compound  space group  method  remark  result
TlCs2Sb  Fm-3m  HSE06  -  magnetic moment 0.00 μB per formula unit
C4H12F2CuN20  P4nc  r2SCAN+D3(BJ)  another spin order may be lower  total spin moment 1.00 μB per formula unit
NiGa7Al24N32  Cm  r²SCAN  the magnetic order is undecided  net magnetic moment 3.00 μB/formula unit
PtK2Te2  Immm  r²SCAN  -  total spin moment 0.00 μB/formula unit
AlPdSr2  R3m  optB86b-vdW  -  magnetic moment 0.00 μB per formula unit
Bi3O4I  P4/mmm  r2SCAN+rVV10  -  magnetic moment per formula unit 0.00 μB
TiSF  Pmmn  r2SCAN+rVV10  -  magnetic moment 0.00 μB per formula unit
PdScSi  Pnma  r2SCAN+rVV10  -  total magnetic moment 0.00 μB/formula unit
PtBaRa2Te2  P-3m1  r²SCAN  -  total magnetic moment 0.00 μB/formula unit
Mn8PtPdCo2  C2/m  HSE06  doubtful: the cell isn't fully relaxed; another spin order may be lower  net moment m per formula unit 38.71 Bohr magnetons
Ge4Ir4O5  P-1  r²SCAN  the magnetic order is undecided  net moment m per formula unit 0.7 Bohr magnetons
Ir2MgO6  C2/m  r²SCAN  -  magnetic moment 0.00 μB per formula unit